CuIn2AsTe2 (I-4m2, No. 119) | vdW-DF2 | unit cell volume 406.0 Å³ | number of formula units Z 2
HgTl (Pm-3m) | DFT (r2SCAN) | volume of the unit cell 56.36 Å³ | number of atoms in the cell 2 | volume per atom 28.18 Å³
cubic Nb3Sn | r2SCAN+D3(BJ)-ATM | unit-cell volume 147.8 Å³ | number of atoms in the cell 8
Nb2Cu (Fmmm, No. 69) | hybrid DFT (HSE06) | cell volume V 191.9 Å³ | number of atoms in the cell 12 | volume per atom 15.99 Å³
Mn4Rh3Pt (I4/mmm) | r2SCAN+rVV10 | volume of the conventional unit cell 220.8 Å³ | number of formula units Z 2
SrCaSn2O6 (P4/mmm, No. 123) | rigid-ion Morse (force field) | volume of the conventional unit cell 132.0 Å³ | number of formula units Z 1 | volume per atom 13.20 Å³
cubic BiGaO3 | DFT (PBEsol) | cell volume V (5 atoms) 57.18 Å³ | volume per atom 11.44 Å³
MgYIr2Ga2 (P-3m1, No. 164) | hybrid DFT (HSE06) | cell volume V 105.2 Å³ | number of atoms in the cell 6
ZrNi2Sb (P63/mmc) | DFT (r2SCAN) | unit cell volume (Z = 2) 126.4 Å³
CdHgSeTe (R3m, No. 160) | PET-OMat-S (machine-learned potential) | unit-cell volume (hexagonal axes) 402.6 Å³ | number of formula units Z 3
Sn5C (P-6m2) | PET-OMAD-S (machine-learned potential) | volume of the unit cell (12 atoms) 332.6 Å³
Ag2HgSiSe2S2 (C2, No. 5) | r2SCAN+rVV10 | unit cell volume (16 atoms) 373.0 Å³
Al7P6Sb (Cm, No. 8) | MS2 | volume of the unit cell 602.0 Å³ | number of atoms in the cell 28
SnSc4Se7 (P-3m1, No. 164) | vdW-DF2 | cell volume (12 atoms) 328.1 Å³ | volume per atom 27.34 Å³
BeAg2TiS4 (I-42m, No. 121) | PET-OMat-S (machine-learned potential) | conventional cell volume 327.6 Å³ | number of atoms in the cell 16
CsKCaBrI3 (Imm2) | MACE-MPA-0 (machine-learned potential) | unit cell volume 666.0 Å³ | number of atoms in the cell 14 | volume per atom 47.57 Å³
KTlI2 (R3m) | r2SCAN+SOC | unit cell volume (hexagonal axes, Z = 3) 533.2 Å³ | volume per atom 44.43 Å³
AlMoN2 (P6_3/mmc, No. 194) | DFT (PBE) | cell volume 76.09 Å³ | number of atoms in the cell 8 | volume per atom 9.511 Å³
PdO2 (P-3m1, No. 164) | r2SCAN+rVV10 | conventional cell volume 33.36 Å³ | number of formula units Z 1
AlNb3O9 (C2/c, No. 15) | DFT (r2SCAN) | unit-cell volume 800.3 Å³ | number of formula units Z 4
Pt3AuCd4 (P4/mmm, No. 123) | DFT (r2SCAN) | volume of the unit cell (Z = 1) 140.5 Å³ | volume per atom 17.56 Å³
B2 RuAl | LAK | volume of the conventional unit cell (Z = 1) 27.29 Å³
RuCoGeSi (P21) | DFT (PBEsol) | volume of the conventional unit cell (Z = 2) 100.4 Å³
w-BN (P63mc) | DFT (LDA) | conventional cell volume 23.11 Å³ | number of formula units Z 2